Computed values

cubic GaSb
functional: PBEsol
cell volume V (8 atoms): 228.4 Å³
volume per atom: 28.55 Å³

BeBaO2 (Cmce, no. 64)
functional: r²SCAN
volume of the conventional unit cell: 416.3 Å³
number of atoms in the cell: 32